C8H9CuF8N4Sb (space group P4/nmm); r2SCAN+rVV10; unit cell volume: 626.2 Å³; number of atoms in the cell: 62
α-cristobalite silica (space group P41212); PBE; volume of the conventional unit cell: 182.2 Å³; number of formula units Z: 4
Cd3Be2Se5 (space group Imm2); SevenNet-0+D3(BJ) (machine-learned potential); volume of the unit cell: 461.2 Å³; number of formula units Z: 2
Mg2HfIn (space group P4/mmm); r²SCAN; volume of the unit cell: 84.09 Å³; number of atoms in the cell: 4; volume per atom: 21.02 Å³
ScPb2TaS6 (space group Fm-3m); r²SCAN; unit cell volume: 932.1 Å³; number of atoms in the cell: 40
TlSbS3 (space group Cmc21); r2SCAN+D3(BJ); volume of the unit cell (20 atoms): 485.3 Å³
SnSi2O6 (space group C222); PET-OMat-S (machine-learned potential); unit cell volume: 297.1 Å³; number of atoms in the cell: 18; volume per atom: 16.50 Å³
MnNi4Pt7 (space group P-1); r²SCAN; unit-cell volume: 166.1 Å³; number of formula units Z: 1; volume per atom: 13.84 Å³
4H-silicon carbide; LDA; cell volume V: 81.46 Å³; number of formula units Z: 4
RbK3Na4S4 (space group I4mm); PET-OMat-S (machine-learned potential); volume of the unit cell: 650.5 Å³; number of formula units Z: 2
Ca5ZnO6 (space group Amm2); PBEsol; unit-cell volume (Z = 2): 365.4 Å³
Lu2Se2ClF (space group P21/m); r2SCAN+D4; cell volume V: 288.0 Å³; number of atoms in the cell: 12